- Ni3Te2 (C2/m): r2SCAN+rVV10 reflectance trough wavelength 480 nm, dip reflectance 35 %
- Sr2NiSn3 (No. 69): r2SCAN meta-GGA lightness in the CIE L*a*b* color space 71, colour parameter a* 0.00, b* (CIELAB color) -1, metric chroma C*_ab 1
- HgTaHS2 (No. 187): HSE06 hybrid DFT calculated E_g^dir 0.73 eV
- MgGa3SnP5 (No. 20): r2SCAN meta-GGA density 3.83 g/cm3, decomposition energy ΔE_d (compound minus competing phases) 28 meV atom⁻¹, cohesive energy (E_coh) 3.50 eV per atom
- NaCdSb (Pnma): r2SCAN with spin–orbit coupling (remark: The undoped crystal's own electrons and holes change the coefficient by 10 μV/K or more up to 10¹⁸ per cm³ at 300 K, up to 10¹⁹ at 600 K and up to 10²⁰ at 900 K, and the second set's often at heavier doping and lower temperature too. Those values, of which some even have their sign reversed, hang on the gap, and on giving electrons and holes the same relaxation time. r2SCAN usually makes a gap too narrow. HSE06 gives these bands a gap of 0.43 eV) thermoelectric power of the undoped crystal at room temperature with density-of-states scattering -305 uV/K, thermoelectric power of the undoped crystal at 600 K with density-of-states scattering -225 uV/K, thermoelectric power of the undoped crystal at 900 K with density-of-states scattering -171 uV/K
- Y5Sc (Cmmm): r2SCAN meta-GGA T_C 640 K, mean-field ordering temperature 835 K, Θ_CW 826 K, energy width of the spin-wave spectrum 1230 meV
- CsScMnBr6 (P312): PBEsol+DMFT maximum long-time d-shell magnetic moment in the paramagnetic phase 4.874 μ_B, max. instantaneous d moment 4.887 μ_B
- Ba2Cu2HfSe5(010) surface (No. 12), Ba2Cu2HfSe5 termination above Ba2Cu2HfSe5: r2SCAN+rVV10 surface formation energy 0.65 J m⁻²